Calculated properties

Within PET-OMat-S (machine-learned potential), Ti6NiPt in Pm-3 is found to have a lowest optical phonon at the zone centre (negative if imaginary) of 136.5 cm⁻¹.

Cu3Ga in I4/mmm was studied in HSE12, where its lowest optical phonon at the zone centre (negative if imaginary) equals 134.6 cm⁻¹.

Zr₂CuGe in P4/mmm was studied in hybrid DFT (HSE06), where its lowest optical phonon at the zone centre (negative if imaginary) equals 80.54 cm⁻¹.

Within MACE-MPA-0 (machine-learned potential), Nb₂TaVC₄ in R3̄m is found to have a lowest optical phonon at the zone centre (negative if imaginary) of 103.0 cm⁻¹.